Computed values

We ran PBE+D4 on In2GaSb3 (P3m1) and found that its cell volume is 199.0 Å³, its number of formula units Z is 1 and its volume per atom is 33.17 Å³.
We ran rVV10 on S1 Se3 W2 (P-1) and found that its cell volume is 260.0 Å³ and its number of atoms in the cell is 12.
When Ag1 Br5 Cl1 Cs1 Ru1 (P1) is calculated with PET-OMat-S (machine-learned potential), the cell volume is 342.0 Å³ and the number of formula units Z is 1.
We ran r2SCAN+rVV10 on Ag1 Au2 Sn1 Te4 (I-42m) and found that its cell volume (Z = 2) is 504.2 Å³.
When simple cubic Bi (Pm-3m) is calculated with DFT (PBE), the cell volume is 35.17 Å³ and the number of atoms in the cell is 1.
We ran r2SCAN meta-GGA on Rh1 Ti2 Zr1 (P4/mmm) and found that its cell volume (Z = 1) is 68.83 Å³ and its volume per atom is 17.21 Å³.
When Co1 O1 Te1 (P4/nmm) is calculated with OFR2, the cell volume is 103.7 Å³, the number of atoms in the cell is 6 and the volume per atom is 17.28 Å³.
When Ir2 Sb2 Sr1 (P4/nmm) is calculated with r2SCAN meta-GGA, the cell volume is 221.3 Å³ and the number of formula units Z is 2.
We ran r2SCAN+SOC on MoZrW2C4 (P2/m) and found that its cell volume is 87.31 Å³, its number of atoms in the cell is 8 and its volume per atom is 10.91 Å³.
When Na2U2O7 (C2/m) is calculated with r2SCAN meta-GGA, the cell volume is 641.5 Å³ and the number of formula units Z is 4.
When Ba2 Cu7 Sc2 (P-3m1) is calculated with r2SCAN meta-GGA, the cell volume (Z = 1) is 275.3 Å³.
When Bi8 Cs1 W60 Zr8 (Cmmm) is calculated with r2SCAN+rVV10, the cell volume is 2820 Å³ and the number of formula units Z is 2.